Crystal; Symmetry; Functional; Result
MnNiP; P-62m; r2SCAN+rVV10; "volume of the unit cell 104.9 Å³; number of atoms in the cell 9"
BPt6; Fddd; r2SCAN; "volume of the unit cell (Z = 8) 808.1 Å³; volume per atom 14.43 Å³"
Sn2HfF8; C2/m; LDA; "volume of the unit cell 345.2 Å³; number of formula units Z 2"
O6Sr3TiY; R-3c; r2SCAN; "volume of the unit cell (hexagonal axes) 952.4 Å³; number of atoms in the cell 66"
F6Rb2Sn; P-3m1; CHGNet 0.3.0+D3(BJ) (machine-learned potential); "volume of the unit cell 158.2 Å³; number of formula units Z 1"
AuCu3-type Sn3Y; Pm-3m; PBE; "volume of the unit cell 105.4 Å³; number of atoms in the cell 4"
AlGaNa4O10Ta2; Pmc21; r2SCAN; "volume of the unit cell 437.0 Å³; number of formula units Z 2"
C2NF3; R3m; HSE06+D3; "volume of the unit cell (hexagonal axes) 278.1 Å³; number of formula units Z 3; volume per atom 15.45 Å³"
Ir2Se4Zn; Fd-3m; r2SCAN; "volume of the unit cell 1158 Å³; number of atoms in the cell 56; volume per atom 20.67 Å³"
Mg2Pd3Si; Cmmm; r2SCAN; volume of the unit cell (Z = 4) 361.0 Å³
Cl8Cs3NaRb4; R-3m; r2SCAN+rVV10; "volume of the unit cell (hexagonal axes) 1732 Å³; number of atoms in the cell 48"
BaCuO11Ru5; P63mc; r2SCAN; "volume of the unit cell 412.9 Å³; number of atoms in the cell 36"
Ti2Nb2CrN5; R3m; r2SCAN; volume of the unit cell (hexagonal axes, Z = 6) 593.1 Å³
Fe2O6RuSc; R3; PET-OMat-S (machine-learned potential); "volume of the unit cell (hexagonal axes, 30 atoms) 330.6 Å³; volume per atom 11.02 Å³"
tetragonal F6KRb2Sc; -; PBEsol; "volume of the unit cell (20 atoms) 359.8 Å³; volume per atom 17.99 Å³"
Cu2Sb; P4/nmm; r2SCAN+rVV10; "volume of the unit cell 95.40 Å³; number of formula units Z 2"